First-principles data

At the BEEF-vdW level, WB2 (Pmmn) shows a unit cell volume of 57.71 Å³, a number of atoms in the cell of 6 and a volume per atom of 9.619 Å³.